Computed values

CeTbAgS4 (Imma)
functional: r²SCAN+rVV10
enthalpy of formation: -1.72 eV/atom

Mg$_{2}$WBe$_{3}$C$_{4}$ (P$\bar{3}$m1)
functional: HSE06
enthalpy of formation: 0.04 eV/atom

SrMg (Cmcm)
functional: r2SCAN
enthalpy of formation: -0.01 eV/atom

YNb2Ga4 (I4/mmm)
functional: r2SCAN
enthalpy of formation: -0.55 eV/atom

SrCaZr$_{2}$O$_{6}$ (Pmc2$_{1}$)
functional: HSE06
enthalpy of formation: -3.41 eV/atom

orthorhombic As$_{2}$FeV (Pmn2$_{1}$, no. 31)
functional: r2SCAN
enthalpy of formation: -0.35 eV/atom

Ti$_{3}$Si (I$\bar{4}$2m)
functional: r2SCAN
enthalpy of formation: -0.49 eV/atom

BaBiCuTe$_{2}$Se (Cmc2$_{1}$)
functional: PET-OMat-S (machine-learned potential)
enthalpy of formation: -0.74 eV/atom

FeRhF (P2/m)
functional: r2SCAN
enthalpy of formation: -0.86 eV/atom

Na$_{4}$EuGe$_{2}$S$_{6}$ (C2)
functional: r2SCAN
enthalpy of formation: -1.27 eV/atom

BaCa$_{2}$MnPHF$_{4}$ (R3m)
functional: HSE06
enthalpy of formation: -2.71 eV/atom

ordered Ta$_{0.75}$Nb$_{0.25}$ (Cmcm)
functional: r2SCAN
enthalpy of formation: 0.00 eV/atom

HfSiGe2 (Amm2)
functional: WC
enthalpy of formation: 0.24 eV/atom

Rb$_{2}$Zn$_{2}$SnTe$_{4}$ (C2/m)
functional: r²SCAN+rVV10
enthalpy of formation: -0.74 eV/atom

NaCa$_{6}$NiGe$_{2}$O$_{12}$ (R32)
functional: r2SCAN
enthalpy of formation: -2.53 eV/atom

ordered Cd$_{0.5}$Zn$_{0.5}$Te (I$\bar{4}$2d)
functional: r2SCAN
enthalpy of formation: -0.57 eV/atom